Calculated properties

1. C10H11ClN2OS in P-1: r2SCAN+rVV10 electron eff. mass (14° off the (100) normal) 3.0 m0, effective electron mass at 10° to the c direction 5.8 m0, conduction-band effective mass 8° off the ac-plane normal 22 m0
2. NbMnPd2 in P4/mmm: DFT (r2SCAN) principal component of the electric field gradient at the niobium site 1.09 ×10²¹ V/m², η of the EFG at Nb 0.00, Nb NQCC (absolute value) 8.44 MHz, highest NQR transition frequency for Nb 1.41 MHz, principal component of the electric field gradient at the manganese site 0.18 ×10²¹ V/m², η of the EFG at Mn 0.00
3. ScZr2MgN in P4/mmm, +2.4% biaxial strain in the (001) plane, other dimensions held: PET-OMat-S (machine-learned potential) lowest Γ-point phonon frequency excluding acoustic modes (imaginary reported as negative) 165.9 cm^-1
4. Mg₂CdS₃ in Cmc2₁, (010) facet: r2SCAN+rVV10 surface formation energy 0.66 J/m2
5. wurtzite InSb in P63mc, Mg on In's site: DD-RSH-CAM charge-state transition level (0/-1) referenced to the VBM 0.03 eV, charge-state transition level (0/-1) under the CBM 0.42 eV; vs experiment: InSb (F-43m): defect level above the valence band 0.0099 eV (for Mg, acceptor)
6. Mn₂VS₄ in C2/m: hybrid DFT (HSE06) theoretical band gap E_g 0.00 eV
7. C₈H₈O in P2₁/c: r2SCAN+rVV10 principal component of the electric field gradient at the oxygen site -17.9 ×10²¹ V/m², η of the EFG at O 0.24, O NQCC (absolute value) 11.1 MHz, highest NQR transition frequency for O 3.30 MHz
8. Na₂AmO₃ in C2/c: DFT (r2SCAN) average volume per atom 13.8 Å³ per atom
9. SrLuCuS3 in Cmcm, F on S's site, site 8f at 0 0.37 0.56: r2SCAN with HSE06 band edges charge-state transition level (+1/0) referenced to the VBM 2.23 eV, charge-state transition level (+1/0) under the CBM 0.04 eV
10. MnFeS₂ in P4̄m2, nanosheet, 2-layer-thick film: r2SCAN+D3(BJ) net magnetization 1.83 Bohr magnetons per atom
11. RbK(NO₃)₂ in C2/c: DFT (r2SCAN) rms vibrational amplitude of Rb in the a direction at 298 K 0.187 Å, square root of the b-axis mean-square displacement of Rb at 298 K 0.178 Å, √⟨u_c²⟩ of Rb at 298 K 0.191 Å, rms vibrational amplitude of K in the a direction at 298 K 0.181 Å, square root of the b-axis mean-square displacement of K at 298 K 0.174 Å, √⟨u_c²⟩ of K at 298 K 0.171 Å
12. Fd3̄m LiGa (111) on Fm3̄m K₂O (111), fit 3: r2SCAN+rVV10 (remark: this method failed a lab check: work of separation) work of separation 0.831 J/m2
13. EuTc2O8 in P-3m1: r2SCAN+rVV10 number of 5d electrons per europium atom in filled states 0.8, occupied Eu 5d band center relative to the Fermi level -5.90 eV, number of 4f electrons per europium atom in filled states 6.5, occupied Eu 4f band center relative to the Fermi level -0.27 eV, number of 4d electrons per technetium atom in filled states 4.2, occupied Tc 4d band center relative to the Fermi level -7.35 eV
14. Y₆AsBi₅ in C2/m: SevenNet-l3i5 (machine-learned potential) elastic Debye temperature θ_D 187.8 K
15. SrFeP in P4/nmm: DFT (r2SCAN) site-averaged Fe spin moment (incl. induced contributions) 2.24 μ_B
16. WRhIr2 in Ama2: DFT (r2SCAN) W 5d PDOS at E_F (states/eV/W atom) 0.49, Rh 4d PDOS at E_F (states/eV/Rh atom) 0.67, Ir 5d PDOS at E_F (states/eV/Ir atom) 0.51
17. YCI in C2/m, (001) facet, I termination above Y: r2SCAN+rVV10 cleavage energy per unit area 15.3 meV/Å², mean in-plane tensile surface stress 0.0 N/m
18. C15 HfFe2 in Fd-3m: DFT (r2SCAN) spectral reflectance R(λ) at 450 nm 57 %, spectral reflectance R(λ) at 550 nm 62 %, spectral reflectance R(λ) at 633 nm 60 %, spectral reflectance R(λ) at 650 nm 60 %
19. Ga₂S₃ in R3̄m, conduction-band electrons: HSE06 + SOC (S²σ/τ)_max at T = 300 K 7.7 ×10¹⁰ W/(m K² s), (S²σ/τ)_max at T = 600 K 22 ×10¹⁰ W/(m K² s), (S²σ/τ)_max at T = 900 K 42 ×10¹⁰ W/(m K² s)
20. Zr3Ti2Al4 in C2/m: DFT (r2SCAN) DOS(E_F) 0.52 per eV per atom
21. BaLaMg₂ in P4/mmm: DFT (r2SCAN) site-resolved magnetic moment (La) 0.13 μ_B
22. TiCr3Ge2C2 in P3m1: r2SCAN + SOC spin-only magnetisation 0.21 T
23. Ba₂Mn₂OSe₂F₂ in I4/mmm, (101) facet, half a plane of Se termination above F, from the bulk band edges: DFT (r2SCAN) surface ionisation energy 3.98 eV
24. Fe(SO₄)₂ in R3: r2SCAN+U shifted to the HSE06 gap zero-frequency electronic refractive index 2.70, electronic contribution to the dielectric constant 7.29, index of refraction n for 589 nm light 1.56, optical anisotropy Δn in the long-wavelength limit 0.795, double refraction for 589 nm light 0.464, direct-transition absorption onset at α = 1 × 10⁴ cm⁻¹ 0.78 eV
25. Mg₄MnPd₁₅ in P4/mmm: DFT (r2SCAN) theoretical band gap E_g 0.00 eV
26. L1₁-ordered PtCu: DFT (r2SCAN) absolute Raman scattering efficiency of the strongest line 0 ×10⁻⁹ per cm per sr, total Raman scattering efficiency 0 ×10⁻⁹ per cm per sr
27. RuP₄ in C222₁: DFT-PBEsol transverse elastic wave velocity in the polycrystal 4.761 km/s, elastic Debye temperature θ_D 632.8 K
28. AlIn3P4 in Pm-3m: DFT-PBEsol lowest Γ-point phonon frequency excluding acoustic modes (imaginary reported as negative) 42.08 cm^-1
29. MnZrTaO₆ in P4₂nm: r2SCAN+U basal-plane hole effective mass 3.8 m0, m_h* along c 10 m0
30. Zr₄AlC₂Sb in P6̄m2, (112̄0) facet, 8.3 Å slab: SOGGA (remark: doubtful: it includes the strain energy of another functional's geometry) surface formation energy 2.07 J/m2
31. CaNiCu₄ in P6̄m2, Mg on the Ca site, doped with 25% magnesium: hybrid DFT (HSE06) density of states N(E) averaged over approximately E_F ± 0.4 eV 0.276 states/eV per atom
32. HfZr₄C₄ in I4/m: DFT (r2SCAN) Hf 5d PDOS at E_F (states/eV/Hf atom) 0.37, Zr 4d PDOS at E_F (states/eV/Zr atom) 0.33, C 2p PDOS at E_F (states/eV/C atom) 0.090